Computed values

When Ca$_3$Pd$_3$Ag in Cmcm is calculated with DFT (r2SCAN), the resistivity times mean free path along worst axis is 24.0 ×10⁻¹⁶ Ω m².
When Pb$_2$Cu$_3$O$_2$(NO$_3$)$_2$(SeO$_3$)$_2$ in Cmc2$_1$ is calculated with r2SCAN+rVV10, the rms displacement at 298 K (O, a) is 0.153 Å, the rms displacement at 298 K (O, b) is 0.154 Å and the rms displacement at 298 K (O, c) is 0.135 Å.
When Ti$_2$AgC in R-3m is calculated with DFT (r2SCAN), the site moments (Ti) is 0.12 μB and the site moments (Ag) is 0.07 μB.
When Sc$_4$Si$_2$N in I4/mmm is calculated with DFT (r2SCAN) (remark: the magnetic order is undecided), the net moment is 0.10 μB/atom.
When ZrOSCl$_6$ in P2$_1$/c is calculated with r2SCAN+rVV10 (remark: elastically unstable), the density is 2.34 g/cm³.
We ran DFT (PBEsol) on the ScPd$_7$Ge$_2$(1 0 0) surface in I4/mmm (thickness t = 4.0 Å) and found that its work function is 4.45 eV.
When recoil-free γ-ray resonance absorption by antimony-121 in Pd$_3$BiSb$_2$ in Cmcm is calculated with DFT (r2SCAN), the isomer shift against InSb (Sb) is -0.60 mm/s, the quadrupole coupling (Sb) is -1.39 mm/s, the field gradient Vzz (Sb) is 3.17 ×10²¹ V/m² and the field gradient's asymmetry (Sb) is 0.36.
We ran r2SCAN+rVV10 on C$_{16}$H$_{16}$N$_2$O$_5$S in P2$_1$ and found that its electron density of states mass is 5.7 m_e, its effective density of conduction states at 300 K is 3.4e+20 per cm³, its distance to the next conduction band is 0.00 eV, its hole mass is 6.8 m_e, its hole density of states mass is 8.2 m_e and its effective density of valence states at 300 K is 5.9e+20 per cm³.
We ran r2SCAN+rVV10 on Tl$_3$Hg$_2$Cl$_7$ in I4/mmm and found that its energy above hull is 59 meV/atom, its cohesive energy is 2.47 eV/atom, its density is 5.98 g/cm³ and its formation energy with spin-orbit coupling is -0.943 eV/atom.
When GdCuGe in P63/mmc is calculated with DFT (r2SCAN), the electrons per atom (filled shells, Gd 5d) is 2.1, the band centre from the Fermi level (filled shells, Gd 5d) is -2.77 eV, the electrons per atom (filled shells, Gd 4f) is 7.1, the band centre from the Fermi level (filled shells, Gd 4f) is -5.50 eV, the electrons per atom (filled shells, Cu 3d) is 9.7 and the band centre from the Fermi level (filled shells, Cu 3d) is -3.45 eV.
We ran HSE06 + SOC on InP/Zn0.1875Cd0.3125Mg0.5Se on InP(110) (remark: this method failed a lab check: barrier for electrons) and found that its electron barrier from the first layer into the second is 0.283 eV.
We ran hybrid DFT (HSE06) on MgFe3P2 in C2/m and found that its computed band gap is 0.00 eV.
When Ca$_2$RhAuN in P4/mmm is calculated with DFT (r2SCAN), the shear modulus is 45.7 GPa, the Young's modulus is 117 GPa, the Poisson ratio is 0.28, the density is 6.92 g/cm³, the hydrostatic bulk modulus is 79.0 GPa and the universal anisotropy index is 1.6.
We ran optB86b-vdW on Ca$_2$MnO$_3$Br in P4/nmm (remark: not the ground state) and found that its density of states within about 0.4 eV of the Fermi level is 0.173 states/eV per atom, its spin polarisation near the Fermi level is 87.66 % and its largest spin moment on one atom is 3.460 μB.
When the point defect H$_\text{i}$ in CsAgO in I4/mmm is calculated with r2SCAN+rVV10 with HSE06 band edges, the unpaired electrons (charge +1) is 0.00, the unpaired electrons (charge 0) is 1 and the unpaired electrons (charge -1) is 0.00.
We ran r2SCAN+DMFT at 600 K with a fixed double counting, paramagnetic on MnIrSi in Pnma and found that its paramagnet's gap by DMFT is 0.0 eV, its largest instantaneous local moment along one axis by DMFT is 3.49 μB and its paramagnet's largest lasting local moment along one axis by DMFT is 3.27 μB.
We ran r2SCAN+rVV10 with HSE06 band edges on F-43m CdS(110) on an Im-3 IrAs$_3$(110) substrate and found that its valence offset (film less substrate) is -1.98 eV and its conduction offset (film less substrate) is -0.594 eV.
We ran r2SCAN+rVV10 on RbRu(NH$_3$)$_6$(ClO$_4$)$_2$Cl$_2$ in R-3 and found that its volume is 10.2 Å³/atom.
When C$_{13}$H$_{11}$Br$_2$N$_2$Sb in Cm (-1% equibiaxial strain in (001)) is calculated with DFT (LDA) (remark: doubtful: the cell may not be fully relaxed), the hole mass (harmonic mean over directions) is 4.497 m_e.
We ran AMSET without the carriers' screening of phonons (r2SCAN's bands fitted to HSE06's, with spin-orbit coupling) on Sc$_3$InTe$_6$ in R3 (temperature: 900, bands: hse06, carriers: holes, doping: 19) and found that its mobility of holes at 900 K by AMSET is 23 cm²/(V s), its mobility of holes at 900 K by AMSET along the second-best axis is 19 cm²/(V s), its share of polar phonons in the pure crystal's scattering of holes at 900 K is 97 %, its rate at which polar phonons scatter holes in the pure crystal at 900 K is 156.8 per ps, its mobility with 10¹⁹ holes per cm³ at 900 K by AMSET is 22 cm²/(V s) and its conductivity with 10¹⁹ holes per cm³ at 900 K by AMSET is 53 S/cm.
We ran DFT (r2SCAN) on SrPt$_3$ in R-3m (remark: metallic, and in good metals electrons carry most of the heat) and found that its bulk over shear modulus is 2.41, its longitudinal sound speed is 4.01 km/s, its transverse sound speed is 2.07 km/s, its mean sound speed is 2.32 km/s, its Debye temperature is 258 K and its minimum lattice thermal conductivity is 0.63 W/(m K).
When the LaInF$_6$(1 0 0) surface in Fm-3m (terminated by F over LaInF$_4$) is calculated with DFT (r2SCAN), the computed gap at face is 5.22 eV.
When Ag$_4$SiGeTe$_6$ in Cm is calculated with hybrid DFT (HSE06), the computed band gap is 0.00 eV.
We ran r2SCAN+rVV10 on Zr2AtCl5 in Amm2 and found that its energy of formation is -1.89 eV/atom.